Calculated properties

Q: What does DFT-r2SCAN give for Ir3 Ti2 Zr3 (space group P63/mcm)?
A: The Curie Weiss temperature is 68 K.

Task: estimate the DFT-r2SCAN result for Na4SeS (space group P4/mmm).
Answer: distance to the next valence band 0.00 eV